Calculated properties

Crystal	Space group	Case	Method	Remark	Result
PdMg4Ba	Pmma, no. 51	-	r2SCAN	-	single-crystal elastic constant C11 50.4 GPa; single-crystal elastic constant C12 32.5 GPa; single-crystal elastic constant C13 21.2 GPa; single-crystal elastic constant C22 49.7 GPa; single-crystal elastic constant C23 22.1 GPa; single-crystal elastic constant C33 41.4 GPa
NiAs2S4	Fd-3m, no. 227	-	r2SCAN+rVV10	the magnetic order is undecided	highest magnetic moment on any atom 0.70 μ_B; saturation magnetization 0.10 T; magnitude of the spin polarisation of the Fermi-level density of states 78 %; energy gain of the FM state over the most stable alternative spin configuration 2 meV per magnetic atom
PuLiNa2I6	R3, no. 146	-	HSE06	-	computed direct gap Eg^dir 2.82 eV
Nb3Si	I-4	(100) surface, ending in Nb over Si	r2SCAN	-	outward shift δz of outer Nb atoms with respect to mid-slab -0.28 angstrom
Cr12BP3	P1, no. 1	-	r2SCAN	-	Cr 3d PDOS at EF (states/eV/Cr atom) 0.45; B 2p PDOS at EF (states/eV/B atom) 0.078; P 3p PDOS at EF (states/eV/P atom) 0.074
B1 cadmium monoxide	-	biaxially strained by -0.75% in the (110) plane	PET-OMAD-S (machine-learned potential)	-	softest optical mode frequency at q = 0 (negative if unstable) 260.0 cm^-1
Al4Rh5Sc	P4/mmm, no. 123	-	r2SCAN	-	computed band gap 0.0 eV
RhSiSb	Cmce, no. 64	-	r2SCAN+rVV10	-	volume 18 A^3/atom
C12H8N2O6S	P21, no. 4	-	r2SCAN+rVV10	-	EFG tensor eigenvalue Vzz for S 2.30 ×10²¹ V/m²; sulfur electric field gradient (EFG) asymmetry parameter 0.56; modulus of the sulfur nuclear quadrupole coupling e²Qq/h 3.86 MHz; highest S NQR frequency 2.03 MHz
GaZn2RhSr	P4/mmm, no. 123	-	r2SCAN	-	EFG tensor eigenvalue Vzz for Sr -0.03 ×10²¹ V/m²; EFG tensor eigenvalue Vzz for Rh 0.42 ×10²¹ V/m²; rhodium electric field gradient (EFG) asymmetry parameter 0.00; EFG tensor eigenvalue Vzz for Zn -13.7 ×10²¹ V/m²; zinc electric field gradient (EFG) asymmetry parameter 0.07; modulus of the zinc nuclear quadrupole coupling e²Qq/h 40.4 MHz
NbTiSe	P4/nmm, no. 129	-	r2SCAN+rVV10	-	computed monolayer band gap 0.00 eV
C40 vanadium disilicide	-	-	PBEsol	-	magnetic moment per atom 0.0 μB/atom
SmTlS2	R-3m, no. 166	-	HISS	4f levels left out	computed HISS band gap 2.55 eV; computed excess of the smallest direct bandgap over the fundamental bandgap at the HISS level 0.87 eV
Cu5Bi2B4O14	P-1, no. 2	-	r2SCAN	-	single-crystal elastic constant C45 -14.1 GPa; single-crystal elastic constant C46 -10.8 GPa; single-crystal elastic constant C56 -2.4 GPa
ordered Cd0.5Hg0.5S0.25Se0.75	P3m1, no. 156	Te-on-S substitution, 1 out of 4	WC	-	computed ε(lowest unoccupied) − ε(highest occupied) 0.000 eV
Al2TeS2	I41md, no. 109	-	r2SCAN+rVV10	-	effective hole mass parallel to the ab plane 1.8 m_e; hole effective mass along the c axis 9.3 m_e